DFT results

| crystal | symmetry | method | remark | result |
|---|---|---|---|---|
| orthorhombic Au3Bi | Pmmn, #59 | PET-MAD-S 1.6 (machine-learned potential) | doubtful: it relaxed to a cell whose proportions differ from the given one's by over 8% | unit cell volume (8 atoms) 169.0 Å³ |
| orthorhombic ErPdGa | Pnma, #62 | r2SCAN | - | unit cell volume (Z = 4) 228.2 Å³; volume per atom 19.02 Å³ |
| LaCoBe2 | R3m | r²SCAN+rVV10 | - | unit cell volume (hexagonal axes) 189.4 Å³; number of atoms in the cell 12 |
| rhombohedral Mg2AuZn3 | R-3m, #166 | r2SCAN | - | unit cell volume (hexagonal axes) 297.9 Å³; number of formula units Z 3 |
| triclinic NiP2Se7 | P-1, #2 | r²SCAN+rVV10 | - | unit cell volume (20 atoms) 512.4 Å³ |
| BaLa2CoO5 | Immm | r²SCAN+U | - | unit cell volume 280.8 Å³; number of atoms in the cell 18; volume per atom 15.60 Å³ |
| hexagonal WAl5 | P6322, #182 | EAM (force field) | - | unit cell volume 202.6 Å³; number of formula units Z 2 |
| B2 TlBr | - | PBEsol | - | unit cell volume (2 atoms) 59.68 Å³ |
| tetragonal MnNi2Ga3 | P4/mmm, #123 | MACE-MPA-0 (machine-learned potential) | not the ground state | unit cell volume (Z = 1) 77.23 Å³ |
| zinc-blende CdS | - | r2SCAN | - | unit cell volume 203.0 Å³; number of formula units Z 4; volume per atom 25.38 Å³ |
| fluorite-type BaBr2 | - | r2SCAN | - | unit cell volume 460.4 Å³; number of formula units Z 4 |
| monoclinic HfTi2VN4 | P2/m, #10 | PET-OMat-S (machine-learned potential) | - | unit cell volume (8 atoms) 80.10 Å³; volume per atom 10.01 Å³ |